formula & space group & system & functional & remark & result \\
\hline
Bi₂Ge₂S₅ & P3̄m1 & missing S atom, under growth conditions most conducive to the defect, on the 1a site at (0, 0, 0) & r²SCAN+rVV10 with HSE06 band edges & further charges may be stable; By its imaginary polar vibration the perfect crystal would distort at 0 K, and these numbers are for the undistorted form & ΔEf(q = +2) with the Fermi energy at the VBM -1.57 eV; ΔEf(q = +1) with the Fermi energy at the VBM -0.59 eV; ΔEf(q = 0) with the Fermi energy at the VBM 0.40 eV \\
RbCrUO₆ & P2₁/c & - & r²SCAN+U & - & bulk modulus B 40 GPa \\
NaScV₂O₆ & Pmc2₁ & - & r2SCAN & - & formation energy -2.86 eV per atom \\
Ag₂MgGeS₄ & I4̄ & - & r2SCAN & - & nearest-neighbour Ge–S distance 2.23 angstrom; nearest-neighbour Mg–S distance 2.44 angstrom; nearest-neighbour Ag–S distance 2.54 angstrom \\